First-principles data

Within TM, InCuAg [I4mm, No. 107] is found to have a volume of the unit cell of 98.13 Å³, a number of formula units Z of 2 and a volume per atom of 16.36 Å³. TiNbO4(OH) [Pnma] was studied in HSE06+D3, where its volume of the unit cell (Z = 4) equals 401.6 Å³. Within PET-MAD-S 1.6+D3(BJ) (machine-learned potential), CsSb2S4 [P-1, No. 2] (remark: doubtful: it relaxed to a cell whose proportions differ from the given one's by over 8%) is found to have a volume of the unit cell of 396.0 Å³, a number of atoms in the cell of 14 and a volume per atom of 28.29 Å³. AgHg2InS4 [I-42m] was studied in r2SCAN+rVV10, where its volume of the unit cell equals 398.6 Å³ and its number of formula units Z equals 2. YCsSeTe [R3m, No. 160] was studied in PET-MAD-S 1.6 (machine-learned potential), where its volume of the unit cell (hexagonal axes) equals 433.2 Å³, its number of formula units Z equals 3 and its volume per atom equals 36.10 Å³. Within r²SCAN, cubic Ag2O [Pn-3m] is found to have a volume of the unit cell (6 atoms) of 107.6 Å³ and a volume per atom of 17.94 Å³. Within r2SCAN+SOC, Pt2W [Immm, No. 71] is found to have a volume of the unit cell of 90.86 Å³, a number of atoms in the cell of 6 and a volume per atom of 15.14 Å³. Within r²SCAN, TaPbSrTlO6 [R3, No. 146] is found to have a volume of the unit cell (hexagonal axes, Z = 3) of 429.3 Å³. Within SevenNet-0 (machine-learned potential), GaNiHf4 [P4/mcc, No. 124] is found to have a volume of the unit cell (12 atoms) of 227.4 Å³. AlAgSc [Amm2, No. 38] was studied in MACE-MPA-0 (machine-learned potential), where its volume of the unit cell equals 115.5 Å³, its number of atoms in the cell equals 6 and its volume per atom equals 19.25 Å³. Within r²SCAN, Pt7Rh16Mn [Cm, No. 8] is found to have a volume of the unit cell of 680.6 Å³ and a number of formula units Z of 2. ZrSi2C3 [P3m1, No. 156] was studied in PET-MAD-S 1.6 (machine-learned potential), where its volume of the unit cell equals 147.9 Å³, its number of atoms in the cell equals 12 and its volume per atom equals 12.32 Å³. CuAu-I ordered InGaAs2 [P-4m2] was studied in HSE06, where its volume of the unit cell equals 102.2 Å³, its number of atoms in the cell equals 4 and its volume per atom equals 25.56 Å³. ordered MgSn0.5Si0.5O3 [R3, No. 146] was studied in SevenNet-0 (machine-learned potential), where its volume of the unit cell (hexagonal axes, 30 atoms) equals 310.9 Å³ and its volume per atom equals 10.36 Å³. Within BEEF-vdW, Al7P4Sb2As [P1, No. 1] is found to have a volume of the unit cell (14 atoms) of 330.8 Å³. ScPtZn3 [P21/m] was studied in r²SCAN, where its volume of the unit cell equals 158.6 Å³ and its number of formula units Z equals 2. HfPbBr6 [C2/m, No. 12] was studied in r2SCAN+rVV10, where its volume of the unit cell equals 529.9 Å³ and its number of formula units Z equals 2. Within r²SCAN, MnNi2S3 [P-3m1, No. 164] is found to have a volume of the unit cell (6 atoms) of 89.88 Å³. Within r²SCAN, ordered Rb0.5Na0.5TaO3 [Fm-3m, No. 225] is found to have a volume of the unit cell of 510.3 Å³ and a number of atoms in the cell of 40. LaInW2O8 [I-4] was studied in r²SCAN, where its volume of the unit cell equals 365.3 Å³ and its number of atoms in the cell equals 24. Zn3Au4La [P4/mmm, No. 123] was studied in PET-OMat-S (machine-learned potential), where its volume of the unit cell equals 164.0 Å³ and its number of formula units Z equals 1. LuSF [P4/nmm, No. 129] was studied in r²SCAN, where its volume of the unit cell equals 91.86 Å³ and its number of atoms in the cell equals 6. GaIn4As5 [P21, No. 4] was studied in HSE06, where its volume of the unit cell equals 545.0 Å³ and its number of formula units Z equals 2. Sb3S4 [P-3m1, No. 164] was studied in r2SCAN+rVV10, where its volume of the unit cell (42 atoms) equals 1042 Å³ and its volume per atom equals 24.81 Å³. ZnPb2F6 [I4/mmm, No. 139] was studied in SevenNet-l3i5 (machine-learned potential), where its volume of the unit cell (Z = 2) equals 261.9 Å³. Within GFN1-xTB (tight binding), Ge5Si7 [P3m1] is found to have a volume of the unit cell of 274.5 Å³, a number of formula units Z of 1 and a volume per atom of 22.88 Å³. Within r²SCAN, Ca3MgHf3ZrO12 [R3] is found to have a volume of the unit cell (hexagonal axes) of 780.0 Å³ and a number of atoms in the cell of 60. Within r2SCAN+rVV10, Sr4Ta6O19 [I23] is found to have a volume of the unit cell of 830.0 Å³ and a number of formula units Z of 2. Within r²SCAN, Ti4N3 [Pm-3m] is found to have a volume of the unit cell (7 atoms) of 74.97 Å³. Within r²SCAN, RuCo2O4 [Imm2, No. 44] is found to have a volume of the unit cell (28 atoms) of 281.4 Å³. Within PBEsol, PbSi4Ge5 [R3m, No. 160] is found to have a volume of the unit cell (hexagonal axes) of 689.2 Å³, a number of formula units Z of 3 and a volume per atom of 22.97 Å³. Within r2SCAN+rVV10, AlGaNi2S5 [Cm, No. 8] is found to have a volume of the unit cell of 2400 Å³ and a number of formula units Z of 16.